DFT results

Within r²SCAN, SnSi7 (space group Cm) is found to have a cell volume V of 347.7 Å³ and a number of atoms in the cell of 16.

Within HSE06, BW2 (space group I4/mcm, #140) is found to have a unit cell volume of 146.3 Å³ and a number of atoms in the cell of 12.

Within r²SCAN, YZrCo6B4 (space group P6/mmm) is found to have a unit cell volume (Z = 1) of 125.9 Å³.

Hg2Sr (space group P6/mmm, #191) was studied in SCAN, where its cell volume equals 84.27 Å³ and its number of atoms in the cell equals 3.

Au6La (space group C2/c, #15) was studied in GGA-PBEsol, where its unit cell volume (Z = 4) equals 543.5 Å³ and its volume per atom equals 19.41 Å³.

Al3CoTa2 (space group R-3m, #166) was studied in GGA-PBEsol, where its cell volume (hexagonal axes, Z = 3) equals 259.1 Å³ and its volume per atom equals 14.40 Å³.

Hf2Ni (space group I4/mcm, #140) was studied in GGA-PBE, where its volume of the unit cell equals 216.4 Å³ and its number of formula units Z equals 4.

PrPt2ScZn (space group F222, #22) was studied in r²SCAN, where its unit cell volume equals 412.5 Å³, its number of atoms in the cell equals 20 and its volume per atom equals 20.63 Å³.